DFT results

r2SCAN run on palladium aluminum oxide PdAl2O4 [No. 14] finished: unit cell volume (70 atoms) = 686.0 Å³
PBEsol run on MgZnGe2O6 [Cm] finished: volume of the conventional unit cell (20 atoms) = 215.6 Å³
r2SCAN+D4 run on AlBi2S4Br [No. 6] finished: volume of the unit cell (Z = 1) = 229.4 Å³
PBEsol run on c-BN finished: conventional cell volume = 46.96 Å³, number of atoms in the cell = 8, volume per atom = 5.870 Å³
PBE run on potassium copper antimonide K2CuSb [No. 63] finished: unit cell volume = 534.1 Å³, number of atoms in the cell = 16
r2SCAN run on titanium nickel silicide Ti6Ni17Si7 [No. 225] finished: cell volume V (120 atoms) = 1393 Å³
HSE06 run on Cs2CoF5 [P4/mmm] finished: volume of the unit cell (8 atoms) = 176.8 Å³
PBEsol run on zinc mercury telluride ZnHg6Te7 [No. 160] finished: unit cell volume (hexagonal axes) = 1409 Å³, number of atoms in the cell = 42